Simulation summary

Compound	Symmetry	Case	Theory	Remark	low-frequency dielectric constant	measured
triclinic Mg2(SO3)(SO4)	No. 2	-	r2SCAN meta-GGA	-	5.6	-
chalcopyrite AgGaS2	I-42d	-	DFT (PBE)	-	10.5	static permittivity = 8.37 (chalcopyrite)
hexagonal lithium peroxide	-	-	DFT-LDA	-	8.4	-
monoclinic BaPd(PO4)2	No. 12	-	r2SCAN meta-GGA	-	9.9	-
MgP2O6	P-31m	-	r2SCAN+D3(BJ)-ATM	-	8.7	-
tetragonal BaLa2Sc2O7	No. 136	-	r2SCAN meta-GGA	-	25.0	-
monoclinic Li3BrICl	No. 9	-	r2SCAN meta-GGA	-	4.9	-
Cs2SnCl4I2	I4/mmm	-	PBEsol+D3(BJ)-ATM	doubtful	7.6	-
Ca4Ta2O9	P21/c	-	r2SCAN meta-GGA	-	27.3	Ca4Ta2O9 (phase not stated): static permittivity = 22 (ceramic, microwave frequency)
double perovskite Sr2NiUO6	-	-	r2SCAN+U and HSE06	-	13.6	-
monoclinic CsKAuSb	No. 11	-	r2SCAN meta-GGA	doubtful	11.5	-
SrAg2O2	I41/amd	-	r2SCAN meta-GGA	-	25.9	-
3R-cuprous chromite	-	-	r2SCAN+U and HSE06	-	8.5	-
orthorhombic lithium tetraselenophosphate	No. 31	under 6 GPa	r2SCAN meta-GGA	-	6.6	-
monoclinic Ba2CaCuGa2F14	No. 15	-	r2SCAN and HSE06	-	9.1	-
Y4MnOS6	P63mc	-	r2SCAN and HSE06	-	20.7	-
monoclinic manganese iron cyclotetraphosphate	No. 15	-	r2SCAN+U and HSE06	-	6.0	-
rhombohedral RbMgAs3O6	No. 146	-	r2SCAN+D3(BJ)-ATM	-	6.6	-
monoclinic Mg4Zn2S4TeSe	No. 8	-	r2SCAN meta-GGA	-	7.5	-
Tl3SbS3	R3m	-	r2SCAN and r2SCAN+rVV10	-	21.8	-
trigonal Be3Zn3S5Se	No. 156	+2% isotropic strain within the (0001) plane	r2SCAN meta-GGA	-	8.5	-
orthorhombic AgScSe2	No. 19	-	r2SCAN meta-GGA	-	21.6	-
PoAlGaS4	I-4	-	r2SCAN meta-GGA	-	12.2	-
tetragonal Ag2GaAlS4	No. 82	-	r2SCAN meta-GGA	-	8.3	-